crystal	functional	remark	ρKG(300 K) [μΩ cm]
amorphous Ca68Ti20La12	r²SCAN	a learned potential made the glass; the alloy has partly unmixed; some cells are partly ordered	144